DFT results

## Ba₂Mg(BO₃)₂ [R3̄m, rhombohedral], free carriers (electrons)
r2SCAN + spin-orbit coupling results
thermopower at 600 K for a doping level of 1e+18 cm⁻³: -681 μV K⁻¹
thermopower at 600 K for a doping level of 1e+19 cm⁻³: -482 μV K⁻¹
thermopower at 600 K for a doping level of 1e+20 cm⁻³: -285 μV K⁻¹
thermopower at 600 K for a doping level of 1e+21 cm⁻³: -108 μV K⁻¹

## Ti₂InC MAX phase, hole transport
r2SCAN + spin-orbit coupling results
remark: The undoped crystal's own electrons and holes change the coefficient by 10 μV/K or more up to 10²¹ per cm³ at 300 K, up to 10²¹ at 600 K and up to 10²¹ at 900 K, and the second set's often at heavier doping and lower temperature too. Those values hang on the overlap, and on giving electrons and holes the same relaxation time. r2SCAN can close a real gap. HSE06 gives these bands no gap
thermopower at 600 K for a doping level of 1e+18 cm⁻³: 13 μV K⁻¹
thermopower at 600 K for a doping level of 1e+19 cm⁻³: 13 μV K⁻¹
thermopower at 600 K for a doping level of 1e+20 cm⁻³: 13 μV K⁻¹
thermopower at 600 K for a doping level of 1e+21 cm⁻³: 14 μV K⁻¹

## double perovskite NaCa₂IO₆, hole transport
HSE06 + spin-orbit coupling results
remark: The holes are so heavy that they may hop rather than move in bands, which the calculation assumes
thermopower at 600 K for a doping level of 1e+18 cm⁻³: 850 μV K⁻¹
thermopower at 600 K for a doping level of 1e+19 cm⁻³: 652 μV K⁻¹
thermopower at 600 K for a doping level of 1e+20 cm⁻³: 453 μV K⁻¹
thermopower at 600 K for a doping level of 1e+21 cm⁻³: 251 μV K⁻¹

## Ca₃P₃N₇ [P2/c, monoclinic], hole transport
HSE06 + spin-orbit coupling results
thermopower at 600 K for a doping level of 1e+18 cm⁻³: 721 μV K⁻¹
thermopower at 600 K for a doping level of 1e+19 cm⁻³: 523 μV K⁻¹
thermopower at 600 K for a doping level of 1e+20 cm⁻³: 325 μV K⁻¹
thermopower at 600 K for a doping level of 1e+21 cm⁻³: 133 μV K⁻¹

## Mg₂B₂₄C [P4̄n2, tetragonal], hole transport
r2SCAN + spin-orbit coupling results
thermopower at 600 K for a doping level of 1e+18 cm⁻³: 701 μV K⁻¹
thermopower at 600 K for a doping level of 1e+19 cm⁻³: 503 μV K⁻¹
thermopower at 600 K for a doping level of 1e+20 cm⁻³: 307 μV K⁻¹
thermopower at 600 K for a doping level of 1e+21 cm⁻³: 124 μV K⁻¹

## Li₆Si₂O₇ [P4̄2₁m, tetragonal], free carriers (electrons)
HSE06 + spin-orbit coupling results
thermopower at 600 K for a doping level of 1e+18 cm⁻³: -527 μV K⁻¹
thermopower at 600 K for a doping level of 1e+19 cm⁻³: -330 μV K⁻¹
thermopower at 600 K for a doping level of 1e+20 cm⁻³: -149 μV K⁻¹
thermopower at 600 K for a doping level of 1e+21 cm⁻³: -45 μV K⁻¹

## LaTiGe₃ [P6₃/mmc, hexagonal], free carriers (electrons)
r2SCAN + spin-orbit coupling results
remark: The undoped crystal's own electrons and holes change the coefficient by 10 μV/K or more up to 10²¹ per cm³ at 300 K, up to 10²¹ at 600 K and up to 10²¹ at 900 K, and the second set's often at heavier doping and lower temperature too. Those values hang on the overlap, and on giving electrons and holes the same relaxation time. HSE06 gives these bands no gap
thermopower at 600 K for a doping level of 1e+18 cm⁻³: -11 μV K⁻¹
thermopower at 600 K for a doping level of 1e+19 cm⁻³: -11 μV K⁻¹
thermopower at 600 K for a doping level of 1e+20 cm⁻³: -11 μV K⁻¹
thermopower at 600 K for a doping level of 1e+21 cm⁻³: -16 μV K⁻¹

## SrCa₂SbN [P4/mmm, tetragonal], hole transport
r2SCAN + spin-orbit coupling results
remark: The undoped crystal's own electrons and holes change the coefficient by 10 μV/K or more up to 10¹⁸ per cm³ at 600 K and up to 10¹⁹ at 900 K, and the second set's often at heavier doping and lower temperature too. Those values hang on the gap, and on giving electrons and holes the same relaxation time. r2SCAN usually makes a gap too narrow. HSE06 gives these bands a gap of 0.87 eV
thermopower at 600 K for a doping level of 1e+18 cm⁻³: 435 μV K⁻¹
thermopower at 600 K for a doping level of 1e+19 cm⁻³: 272 μV K⁻¹
thermopower at 600 K for a doping level of 1e+20 cm⁻³: 125 μV K⁻¹
thermopower at 600 K for a doping level of 1e+21 cm⁻³: 59 μV K⁻¹

## Pr2O2Te [I4/mmm], holes
HSE06 results
thermopower at 600 K for a doping level of 1e+18 cm⁻³: 708 μV K⁻¹
thermopower at 600 K for a doping level of 1e+19 cm⁻³: 510 μV K⁻¹
thermopower at 600 K for a doping level of 1e+20 cm⁻³: 314 μV K⁻¹
thermopower at 600 K for a doping level of 1e+21 cm⁻³: 131 μV K⁻¹

## Ba₂HfO₄ [Pbam, orthorhombic], free carriers (electrons)
HSE06 + spin-orbit coupling results
thermopower at 600 K for a doping level of 1e+18 cm⁻³: -527 μV K⁻¹
thermopower at 600 K for a doping level of 1e+19 cm⁻³: -330 μV K⁻¹
thermopower at 600 K for a doping level of 1e+20 cm⁻³: -149 μV K⁻¹
thermopower at 600 K for a doping level of 1e+21 cm⁻³: -46 μV K⁻¹

## Er₂Mo₂C₃ [C2/m, monoclinic], hole transport
r2SCAN + spin-orbit coupling results
remark: The undoped crystal's own electrons and holes change the coefficient by 10 μV/K or more up to 10²¹ per cm³ at 300 K, up to 10²¹ at 600 K and up to 10²¹ at 900 K, and the second set's often at heavier doping and lower temperature too. Those values, of which some even have their sign reversed, hang on the overlap, and on giving electrons and holes the same relaxation time. r2SCAN can close a real gap
thermopower at 600 K for a doping level of 1e+18 cm⁻³: -15 μV K⁻¹
thermopower at 600 K for a doping level of 1e+19 cm⁻³: -15 μV K⁻¹
thermopower at 600 K for a doping level of 1e+20 cm⁻³: -14 μV K⁻¹
thermopower at 600 K for a doping level of 1e+21 cm⁻³: -7 μV K⁻¹

## Ba₂PrSbO₆ [Fm3̄m, cubic], hole transport
HSE06 results
thermopower at 600 K for a doping level of 1e+18 cm⁻³: 828 μV K⁻¹
thermopower at 600 K for a doping level of 1e+19 cm⁻³: 630 μV K⁻¹
thermopower at 600 K for a doping level of 1e+20 cm⁻³: 432 μV K⁻¹
thermopower at 600 K for a doping level of 1e+21 cm⁻³: 235 μV K⁻¹

## ScInSe₂ [R3̄m, rhombohedral], free carriers (electrons)
r2SCAN + spin-orbit coupling results
remark: The undoped crystal's own electrons and holes change the coefficient by 10 μV/K or more up to 10¹⁸ per cm³ at 300 K, up to 10²⁰ at 600 K and up to 10²⁰ at 900 K, and the second set's often at heavier doping and lower temperature too. Those values, of which some even have their sign reversed, hang on the gap, and on giving electrons and holes the same relaxation time. r2SCAN usually makes a gap too narrow. HSE06 gives these bands a gap of 0.44 eV
thermopower at 600 K for a doping level of 1e+18 cm⁻³: 104 μV K⁻¹
thermopower at 600 K for a doping level of 1e+19 cm⁻³: -97 μV K⁻¹
thermopower at 600 K for a doping level of 1e+20 cm⁻³: -325 μV K⁻¹
thermopower at 600 K for a doping level of 1e+21 cm⁻³: -163 μV K⁻¹

## Ba₄BiInO₈ [Cmmm, orthorhombic], hole transport
r2SCAN + spin-orbit coupling results
thermopower at 600 K for a doping level of 1e+18 cm⁻³: 745 μV K⁻¹
thermopower at 600 K for a doping level of 1e+19 cm⁻³: 547 μV K⁻¹
thermopower at 600 K for a doping level of 1e+20 cm⁻³: 350 μV K⁻¹
thermopower at 600 K for a doping level of 1e+21 cm⁻³: 162 μV K⁻¹

## ordered Mg₀.₅Zn₀.₅O [Pna2₁, orthorhombic], hole transport
HSE06 + spin-orbit coupling results
thermopower at 600 K for a doping level of 1e+18 cm⁻³: 803 μV K⁻¹
thermopower at 600 K for a doping level of 1e+19 cm⁻³: 605 μV K⁻¹
thermopower at 600 K for a doping level of 1e+20 cm⁻³: 408 μV K⁻¹
thermopower at 600 K for a doping level of 1e+21 cm⁻³: 221 μV K⁻¹

## Ba3Bi2O6 [I4/mmm], electrons
HSE06 + spin-orbit coupling results
thermopower at 600 K for a doping level of 1e+18 cm⁻³: -670 μV K⁻¹
thermopower at 600 K for a doping level of 1e+19 cm⁻³: -472 μV K⁻¹
thermopower at 600 K for a doping level of 1e+20 cm⁻³: -274 μV K⁻¹
thermopower at 600 K for a doping level of 1e+21 cm⁻³: -80 μV K⁻¹